At the HSE level, elpasolite AlF6NaRb2 shows a calculated least direct gap of 9.46 eV and a calculated band gap with spin-orbit coupling of 9.45 eV.